Computed values

the study of adsorption in HSE06+D4 (starting from r2SCAN's structures) run on Rh₃B (Pnma, No. 62), (001) face finished: HSE06+D4 adsorption energy of hydrogen = -0.878 eV